First-principles data

crystal; space group; system; functional; result
Al2Hf6Pt; P-62m; -; r2SCAN; "density 12.09 g/cm³; energy above the lowest-energy combination of other phases -7 meV atom⁻¹; cohesive energy per atom 6.19 eV atom⁻¹; electronic density of states at the Fermi level N(E_F) 0.70 per eV per atom"
Heusler MgNi2Sn; -; -; WC; "density of states within about 0.2 eV of the Fermi energy 0.511 states/eV per atom; average Fermi velocity 6.342 10⁵ m/s"
CaDyS2; Fd-3m; -; PBEsol; "density 5.27 g/cm³; electronic density of states at the Fermi level N(E_F) 0.33 per eV per atom"
ScInAlN3; P3m1; -; RPBE; "theoretical width of the largest electronic gap close to E_F 1.762 eV; theoretical occupied-unoccupied gap 1.762 eV"
Cl2IIr; C2/m; -; r2SCAN, of the electrons alone; "linear birefringence 0.506; n 2.335"
BrFeMoO4; Imm2; -; r2SCAN+U; "largest atomic magnetic moment 3.86 μ_B; μ_0M 0.00 T; min(E_non-FM) − E_FM -14 meV per magnetic atom"
B2 AlCo; -; +1% [001] uniaxial strain; EAM (force field); mean atomic volume 11.0 Å³/atom
GaInN3Sc; P3m1; -; PBEsol; compression modulus 203 GPa